First-principles data

r2SCAN run on CsTlO2 in R-3m finished: average vibrational frequency of the cesium atoms = 85 cm⁻¹, average vibrational frequency of the thallium atoms = 99 cm⁻¹, average vibrational frequency of the oxygen atoms = 299 cm⁻¹
r2SCAN+U run on MnP2O6 (manganese(II) metaphosphate) in C2/c finished: average vibrational frequency of the manganese atoms = 193 cm⁻¹, average vibrational frequency of the phosphorus atoms = 637 cm⁻¹, average vibrational frequency of the oxygen atoms = 530 cm⁻¹
r2SCAN+rVV10 run on SrCl2·6H2O in P321 finished: average vibrational frequency of the strontium atoms = 132 cm⁻¹, average vibrational frequency of the oxygen atoms = 370 cm⁻¹, average vibrational frequency of the hydrogen atoms = 1643 cm⁻¹, average vibrational frequency of the chlorine atoms = 128 cm⁻¹
r2SCAN+rVV10 run on Rb8I4Br3Cl in R-3m finished: average vibrational frequency of the rubidium atoms = 71 cm⁻¹, average vibrational frequency of the iodine atoms = 57 cm⁻¹, average vibrational frequency of the bromine atoms = 73 cm⁻¹, average vibrational frequency of the chlorine atoms = 100 cm⁻¹
r2SCAN run on Cu3N (cuprous nitride) in Pm-3m finished: first moment of the normalized phonon density of states = 263 cm⁻¹, Debye temperature θD from the average phonon frequency = 505 K, max. phononic bandgap width = 249 cm⁻¹, zero-point vibrational energy (ZPVE) = 49.0 meV/atom, specific heat cv at 298 K = 0.408 kJ/(kg K)
r2SCAN run on CuSeO4 in C2/c finished: average vibrational frequency of the copper atoms = 206 cm⁻¹, average vibrational frequency of the selenium atoms = 331 cm⁻¹, average vibrational frequency of the oxygen atoms = 461 cm⁻¹
r2SCAN+U+rVV10 run on CsTi2Cl7 in P2/c finished: average vibrational frequency of the cesium atoms = 53 cm⁻¹, average vibrational frequency of the titanium atoms = 231 cm⁻¹, average vibrational frequency of the chlorine atoms = 177 cm⁻¹
r2SCAN+rVV10 run on CdGa2Cl8 in C2/m finished: average vibrational frequency of the cadmium atoms = 95 cm⁻¹, average vibrational frequency of the gallium atoms = 192 cm⁻¹, average vibrational frequency of the chlorine atoms = 177 cm⁻¹